{"compound": "RhIrCuSi", "space_group": "F-43m", "method": "r2SCAN", "E_above_hull [meV/atom]": 31, "cohesive energy [eV per atom]": 5.76, "DOS at the Fermi level [per eV per atom]": 0.30, "Sommerfeld constant without mass enhancement [mJ/(mol K²)]": 2.88, "calculated density [g/cm³]": 12.77, "E_form (SOC) [eV per atom]": -0.462}
{"compound": "Os3MgK2O12", "space_group": "R-3m, rhombohedral", "method": "r2SCAN", "E_above_hull [meV/atom]": 47, "cohesive energy [eV per atom]": 4.90, "DOS at the Fermi level [per eV per atom]": 0.12, "Sommerfeld constant without mass enhancement [mJ/(mol K²)]": 5.0, "calculated density [g/cm³]": 5.41, "E_form (SOC) [eV per atom]": -1.473}
{"compound": "TaZr5N6", "space_group": "C2/m, monoclinic", "method": "r2SCAN", "E_above_hull [meV/atom]": 72, "cohesive energy [eV per atom]": 7.21, "DOS at the Fermi level [per eV per atom]": 0.35, "Sommerfeld constant without mass enhancement [mJ/(mol K²)]": 10.0, "calculated density [g/cm³]": 8.47, "E_form (SOC) [eV per atom]": -1.780}
{"compound": "thiospinel Zr2CuS4", "method": "r2SCAN", "vibrational entropy S_vib at T = 50 K [J/(mol K)]": 17.5, "vibrational entropy S_vib at T = 100 K [J/(mol K)]": 60.9, "vibrational entropy S_vib at T = 200 K [J/(mol K)]": 142.8, "vibrational entropy S_vib at T = 298 K [J/(mol K)]": 203.0, "vibrational entropy S_vib at T = 600 K [J/(mol K)]": 318.5, "vibrational entropy S_vib at T = 1000 K [J/(mol K)]": 406.0}
{"compound": "Cu2InIrO6", "space_group": "C2/c", "method": "r2SCAN", "E_above_hull [meV/atom]": 117, "cohesive energy [eV per atom]": 4.39, "DOS at the Fermi level [per eV per atom]": 0.18, "Sommerfeld constant without mass enhancement [mJ/(mol K²)]": 4.3, "calculated density [g/cm³]": 7.51, "E_form (SOC) [eV per atom]": -0.965}
{"compound": "V2CAl", "space_group": "R-3m, rhombohedral", "experimental value": "V2CAl (MAX phase, P63/mmc): Sommerfeld coefficient 9.08 mJ/(mol K²) (low-temperature heat capacity)", "method": "PBEsol+DMFT", "Sommerfeld constant [mJ/(mol K²)]": 10.264}
{"compound": "Zn3MoTi2", "space_group": "P4/mmm, tetragonal", "method": "PBEsol+DMFT", "Sommerfeld constant [mJ/(mol K²)]": 18.192}
{"compound": "BaAu2VSe4", "space_group": "I222", "method": "r²SCAN+rVV10", "vibrational entropy S_vib at T = 50 K [J/(mol K)]": 90.4, "vibrational entropy S_vib at T = 100 K [J/(mol K)]": 178.4, "vibrational entropy S_vib at T = 200 K [J/(mol K)]": 294.4, "vibrational entropy S_vib at T = 298 K [J/(mol K)]": 368.8, "vibrational entropy S_vib at T = 600 K [J/(mol K)]": 505.6, "vibrational entropy S_vib at T = 1000 K [J/(mol K)]": 606.4}